First-principles data

Calculations on Hf2CoGe2 (C2/m) with r2SCAN meta-GGA yield a shear modulus of 74.0 GPa, a Poisson ratio of 0.30, a density of 11.4 g/cm³, a hydrostatic bulk modulus of 156 GPa and a bulk over shear modulus of 2.13.

Calculations on KScVCl6 (P-31c) with r2SCAN+U+rVV10 yield an electron effective mass of 29.00 electron masses.

With r2SCAN+rVV10, we obtain for RbInPu2Br8 (P2/m) a formation energy of -1.7 eV per atom.

Calculations on Rb2GdInO4 (P-3m1) with r2SCAN meta-GGA yield a hole mass (in the ab plane) of 1.6 m_e.